| Crystal | Symmetry | Theory | Result |
|---|---|---|---|
| BaCaBi | No. 139 | r²SCAN+rVV10 | field gradient Vzz (Ba) -0.58 ×10²¹ V/m²; field gradient's asymmetry (Ba) 0.00; quadrupole coupling size (Ba) 3.31 MHz; highest NQR line (Ba) 1.66 MHz; field gradient Vzz (Ca) -0.74 ×10²¹ V/m²; field gradient's asymmetry (Ca) 0.25 |
| CaRhGa₄ | No. 51 | r2SCAN | field gradient Vzz (Ca) -1.99 ×10²¹ V/m²; field gradient's asymmetry (Ca) 0.91; quadrupole coupling size (Ca) 1.97 MHz; highest NQR line (Ca) 0.384 MHz; field gradient Vzz (Rh) 0.79 ×10²¹ V/m²; field gradient's asymmetry (Rh) 0.08 |
| VPd₆Cu | No. 123 | r2SCAN | field gradient Vzz (V) 0.66 ×10²¹ V/m²; field gradient's asymmetry (V) 0.00; quadrupole coupling size (V) 0.827 MHz; highest NQR line (V) 0.177 MHz; field gradient Vzz (Cu) 0.64 ×10²¹ V/m²; field gradient's asymmetry (Cu) 0.00 |
| Sc₂Fe₃Si | No. 166 | r2SCAN | field gradient Vzz (Si) -1.69 ×10²¹ V/m²; field gradient's asymmetry (Si) 0.00 |
| BaSrLaBiO6 | Pc | r2SCAN | field gradient Vzz (Bi) -7.09 ×10²¹ V/m²; field gradient's asymmetry (Bi) 0.61; quadrupole coupling size (Bi) 72.4 MHz; highest NQR line (Bi) 11.7 MHz |
| neodymium sulfoiodide (NdSI) | No. 166 | r²SCAN+rVV10 | field gradient Vzz (S) -0.80 ×10²¹ V/m²; field gradient's asymmetry (S) 0.00; quadrupole coupling size (S) 1.34 MHz; highest NQR line (S) 0.672 MHz; field gradient Vzz (I) -2.90 ×10²¹ V/m²; field gradient's asymmetry (I) 0.00 |
| CaPt₃Ga₂ | No. 191 | r2SCAN | field gradient Vzz (Ca) 0.67 ×10²¹ V/m²; field gradient's asymmetry (Ca) 0.00; quadrupole coupling size (Ca) 0.658 MHz; highest NQR line (Ca) 0.141 MHz; field gradient Vzz (Ga) -7.64 ×10²¹ V/m²; field gradient's asymmetry (Ga) 0.00 |
| Li₂Sr₄Si₄ON₈ | No. 128 | r2SCAN | field gradient Vzz (Li) -0.131 ×10²¹ V/m²; field gradient's asymmetry (Li) 0.00; quadrupole coupling size (Li) 0.127 MHz; highest NQR line (Li) 0.063 MHz; field gradient Vzz (Sr) -5.25 ×10²¹ V/m²; field gradient's asymmetry (Sr) 0.73 |
| Mg₄Rh₂Ag₃ | No. 164 | r2SCAN | field gradient Vzz (Rh) -3.27 ×10²¹ V/m²; field gradient's asymmetry (Rh) 0.00 |
| KNaTlI₃ | No. 11 | r²SCAN+rVV10 | field gradient Vzz (K) -0.80 ×10²¹ V/m²; field gradient's asymmetry (K) 0.09; quadrupole coupling size (K) 1.17 MHz; highest NQR line (K) 0.584 MHz; field gradient Vzz (Na) 0.154 ×10²¹ V/m²; field gradient's asymmetry (Na) 0.50 |
| La₂MnO₅ | No. 14 | r²SCAN+U | field gradient Vzz (Mn) 4.84 ×10²¹ V/m²; field gradient's asymmetry (Mn) 0.14; quadrupole coupling size (Mn) 38.6 MHz; highest NQR line (Mn) 11.5 MHz |
| BaNi₂In | No. 51 | r2SCAN | field gradient Vzz (Ba) 2.56 ×10²¹ V/m²; field gradient's asymmetry (Ba) 0.81; quadrupole coupling size (Ba) 14.6 MHz; highest NQR line (Ba) 8.05 MHz; field gradient Vzz (In) -12.5 ×10²¹ V/m²; field gradient's asymmetry (In) 0.30 |
| ZrFe4Si2 | Pnnm | r2SCAN | field gradient Vzz (Zr) -5.15 ×10²¹ V/m²; field gradient's asymmetry (Zr) 0.77; quadrupole coupling size (Zr) 21.9 MHz; highest NQR line (Zr) 6.03 MHz; field gradient Vzz (Si) 1.06 ×10²¹ V/m²; field gradient's asymmetry (Si) 0.72 |
| double perovskite LiBa2ReO6 | Fm-3m | r2SCAN | field gradient Vzz (Li) 0.00 ×10²¹ V/m²; field gradient Vzz (Ba) 0.00 ×10²¹ V/m²; field gradient Vzz (Re) 0.00 ×10²¹ V/m²; field gradient Vzz (O) 0.99 ×10²¹ V/m²; field gradient's asymmetry (O) 0.00; quadrupole coupling size (O) 0.611 MHz |
| VNi₂Ir | No. 119 | r2SCAN | field gradient Vzz (V) -2.30 ×10²¹ V/m²; field gradient's asymmetry (V) 0.00; quadrupole coupling size (V) 2.89 MHz; highest NQR line (V) 0.620 MHz |
| monazite-type CaSO4 | P21/c | r2SCAN | field gradient Vzz (Ca) 1.70 ×10²¹ V/m²; field gradient's asymmetry (Ca) 0.49; quadrupole coupling size (Ca) 1.68 MHz; highest NQR line (Ca) 0.351 MHz; field gradient Vzz (S) -0.45 ×10²¹ V/m²; field gradient's asymmetry (S) 0.32 |